DFT-r2SCAN run on Sc24Mg8B32F3 [P3m1, #156] finished: unit cell volume (Z = 1) = 879.0 Å³, volume per atom = 13.12 Å³